Simulation summary

In2 Mn2 O7 (No. 227), gap: HSE06, wavelength: 589, thickness: 200
functional: r2SCAN+U with independent particles and HSE06's gap, at long wavelengths
independent-particle refractive index in the long-wavelength limit: 2.45
IPA birefringence Δn(0) in the static limit: 0.000